Simulation summary

When orthorhombic Ta5VPd4 (No. 65) is calculated with PBEsol (remark: doubtful: it relaxed to a cell whose proportions differ from the given one's by over 8%), the unit cell volume (Z = 2) is 318.9 Å³.
We ran r2SCAN+rVV10 on triclinic CuGaI2Br2 (No. 1) and found that its cell volume V (6 atoms) is 191.0 Å³.
When tetragonal TlInF3 (No. 139) is calculated with r2SCAN, the volume of the conventional unit cell (Z = 4) is 371.6 Å³ and the volume per atom is 18.58 Å³.
When Sr2PdPt4In3 (P-4m2) is calculated with r2SCAN, the cell volume (10 atoms) is 219.2 Å³.
When trigonal LaGaAlH (No. 156) is calculated with r2SCAN, the cell volume V is 72.84 Å³ and the number of formula units Z is 1.
When rhombohedral Cd2Mn5Te7 (No. 160) is calculated with PBEsol (remark: not the ground state), the conventional cell volume (hexagonal axes, Z = 3) is 1323 Å³.
When tetragonal BaNdV2O5 (No. 123) is calculated with PBEsol, the conventional cell volume is 109.5 Å³, the number of formula units Z is 1 and the volume per atom is 12.17 Å³.
When monoclinic MgAlPO (No. 3) is calculated with r2SCAN+rVV10, the volume of the unit cell (Z = 20) is 1209 Å³ and the volume per atom is 15.11 Å³.
We ran PET-MAD-S 1.6 (machine-learned potential) on triclinic LuMoO4F (No. 2) and found that its unit cell volume is 220.9 Å³ and its number of formula units Z is 2.
We ran r2SCAN+rVV10 on NaSbOF4 (C2/c) and found that its cell volume (28 atoms) is 394.8 Å³.
When orthorhombic GeSn2SiO8 (No. 47) is calculated with LDA, the unit cell volume (12 atoms) is 119.9 Å³ and the volume per atom is 9.991 Å³.
We ran Stillinger-Weber (force field) on CdHgZn2Se4 (P-42m) and found that its unit-cell volume is 201.7 Å³ and its number of atoms in the cell is 8.